Calculated properties

Task: estimate the r²SCAN+D4 result for monoclinic C3H3N3Cl4 (C2).
Answer: crystallographic density D_x 1.75 g/cm³

Q: What does r²SCAN+rVV10 give for cubic CoScTe (F-43m)?
A: The crystallographic density D_x is 7.13 g/cm³ and the cohesive energy (E_coh) is 4.70 eV per atom.

Q: What does r²SCAN+rVV10 give for NaLuHf2O6 (R3)?
A: The crystallographic density D_x is 8.38 g/cm³ and the cohesive energy (E_coh) is 7.17 eV per atom.

Q: What does r2SCAN give for tetragonal TlRa2AgTe4 (I-42m)?
A: The crystallographic density D_x is 7.39 g/cm³, the energy relative to competing phases is 77 meV atom⁻¹ and the cohesive energy (E_coh) is 3.15 eV per atom.

In the lab, ZnSnSb2 (I-42d) shows a density of 5.752 g/cm³ (chalcopyrite, X-ray).
Q: What does r²SCAN+rVV10 give for chalcopyrite-type ZnSnSb2?
A: The crystallographic density D_x is 5.72 g/cm³, the energy relative to competing phases is -41 meV atom⁻¹ and the cohesive energy (E_coh) is 2.77 eV per atom.

Task: estimate the r2SCAN result for Cu2(PO4)F (C2/c).
Answer: crystallographic density D_x 4.65 g/cm³, energy relative to competing phases -8 meV atom⁻¹ and cohesive energy (E_coh) 4.63 eV per atom

Task: estimate the r²SCAN+rVV10 result for rhombohedral CaGeTe2 (R-3m).
Answer: crystallographic density D_x 5.18 g/cm³ and cohesive energy (E_coh) 3.72 eV per atom

Task: estimate the r²SCAN+rVV10 result for tetragonal Ba5O4S (I4/m).
Answer: crystallographic density D_x 5.58 g/cm³ and cohesive energy (E_coh) 5.23 eV per atom

Task: estimate the PBE result for tetragonal LaNi2P2 (I4/mmm).
Answer: crystallographic density D_x 6.79 g/cm³, energy relative to competing phases 15 meV atom⁻¹, cohesive energy (E_coh) 5.15 eV per atom and N(E_F) 0.40 per eV per atom

Q: What does r²SCAN+rVV10 give for TlLaP2Se6 (P21/c)?
A: The crystallographic density D_x is 5.44 g/cm³, the energy relative to competing phases is -46 meV atom⁻¹ and the cohesive energy (E_coh) is 3.82 eV per atom.

Q: What does r²SCAN+rVV10 give for BaGa2As2O7 (R-3)?
A: The crystallographic density D_x is 4.37 g/cm³, the energy relative to competing phases is 27 meV atom⁻¹ and the cohesive energy (E_coh) is 4.91 eV per atom.

Q: What does r2SCAN give for antiperovskite Fe3RhN?
A: The crystallographic density D_x is 8.36 g/cm³, the energy relative to competing phases is 38 meV atom⁻¹, the cohesive energy (E_coh) is 4.98 eV per atom and the N(E_F) is 0.61 per eV per atom.

Task: estimate the r2SCAN result for tetragonal AgBa2GaO4 (P4/mmm).
Answer: crystallographic density D_x 6.52 g/cm³, energy relative to competing phases 69 meV atom⁻¹ and cohesive energy (E_coh) 4.79 eV per atom

Task: estimate the PBEsol result for MgPt2Sn2 (P-4m2).
Answer: crystallographic density D_x 9.30 g/cm³ and N(E_F) 0.50 per eV per atom

Q: What does r2SCAN give for orthorhombic LiCaVO4 (Imma)?
A: The crystallographic density D_x is 3.19 g/cm³, the energy relative to competing phases is 66 meV atom⁻¹ and the cohesive energy (E_coh) is 5.63 eV per atom.

Q: What does r²SCAN+rVV10 give for triclinic SbI3Cl8 (P-1)?
A: The crystallographic density D_x is 3.50 g/cm³, the energy relative to competing phases is -16 meV atom⁻¹ and the cohesive energy (E_coh) is 2.07 eV per atom.

Task: estimate the r2SCAN result for triclinic NaBS2O8 (P1).
Answer: crystallographic density D_x 2.73 g/cm³, energy relative to competing phases 35 meV atom⁻¹ and cohesive energy (E_coh) 4.72 eV per atom

Task: estimate the r²SCAN+U result for brownmillerite Sr2MnAlO5.
Answer: crystallographic density D_x 4.75 g/cm³

Q: What does PBE give for Co2NbGa (Fm-3m)?
A: The crystallographic density D_x is 8.80 g/cm³, the energy relative to competing phases is -69 meV atom⁻¹, the cohesive energy (E_coh) is 5.24 eV per atom and the N(E_F) is 0.24 per eV per atom.

Q: What does vdW-DF-cx give for TlLu2Te6 (I4/mmm)?
A: The crystallographic density D_x is 8.07 g/cm³, the energy relative to competing phases is 50 meV atom⁻¹ and the N(E_F) is 0.18 per eV per atom.

In experiments on ThTe (Pm-3m), the density is 10.61 g/cm³ (CsCl type, X-ray density).
Q: What does r²SCAN+rVV10 give for ThTe (Pm-3m)?
A: The crystallographic density D_x is 10.50 g/cm³, the energy relative to competing phases is -93 meV atom⁻¹, the cohesive energy (E_coh) is 5.71 eV per atom and the N(E_F) is 0.42 per eV per atom.

Task: estimate the PBE result for BaMg2P2 (P-3m1).
Answer: crystallographic density D_x 3.26 g/cm³ and cohesive energy (E_coh) 3.34 eV per atom

Q: What does r2SCAN give for tetragonal ZrFe4Zn4Al4 (I4/mmm)?
A: The crystallographic density D_x is 6.19 g/cm³, the energy relative to competing phases is 75 meV atom⁻¹, the cohesive energy (E_coh) is 3.64 eV per atom and the N(E_F) is 0.43 per eV per atom.

Task: estimate the r²SCAN+rVV10 result for monoclinic Hg3ZrTe2Br6 (C2/m) (spin polarisation off).
Answer: crystallographic density D_x 6.11 g/cm³ and cohesive energy (E_coh) 2.76 eV per atom

Q: What does r2SCAN give for cubic ScMgIr2 (Fm-3m)?
A: The crystallographic density D_x is 12.03 g/cm³, the cohesive energy (E_coh) is 5.76 eV per atom and the N(E_F) is 0.40 per eV per atom.

Task: estimate the r²SCAN+rVV10 result for tetragonal ScSbTe (P4/nmm).
Answer: crystallographic density D_x 6.45 g/cm³, energy relative to competing phases 53 meV atom⁻¹, cohesive energy (E_coh) 4.17 eV per atom and N(E_F) 0.17 per eV per atom

Q: What does r2SCAN give for Ag3Cu4F12 (I4mm)?
A: The crystallographic density D_x is 5.64 g/cm³, the energy relative to competing phases is 79 meV atom⁻¹, the cohesive energy (E_coh) is 3.38 eV per atom and the N(E_F) is 0.13 per eV per atom.

Q: What does r²SCAN+rVV10 give for monoclinic CsMoTc2As3 (P2_1/m)?
A: The crystallographic density D_x is 6.10 g/cm³ and the cohesive energy (E_coh) is 4.58 eV per atom.

Q: What does PBE give for PuSc2B2 (P-6m2)?
A: The crystallographic density D_x is 7.53 g/cm³, the energy relative to competing phases is 47 meV atom⁻¹, the cohesive energy (E_coh) is 5.28 eV per atom and the N(E_F) is 1.28 per eV per atom.

As measured, UO3 (phase not stated) has a density of 8.34 g/cm³.
Q: What does r2SCAN give for tetragonal UO3 (I4/mcm)?
A: The crystallographic density D_x is 6.50 g/cm³ and the cohesive energy (E_coh) is 6.74 eV per atom.

Measurements on unstrained LiZnAs (zincblende, F-43m) find a density of 4.58 g/cm³.
Q: What does PBEsol give for Nowotny–Juza LiZnAs (-2% equibiaxial strain in (001))?
A: The crystallographic density D_x is 4.938 g/cm³, the avg. NN distance r_NN is 2.525 angstrom, the d_min(As–first shell) is 2.525 angstrom, the longest center-to-vertex distance in the As coordination polyhedron is 2.525 angstrom and the strain along the (001) plane normal is 1.322 %.

Q: What does r2SCAN give for orthorhombic Na2PdC2 (Immm)?
A: The crystallographic density D_x is 3.16 g/cm³, the energy relative to competing phases is 87 meV atom⁻¹ and the cohesive energy (E_coh) is 4.26 eV per atom.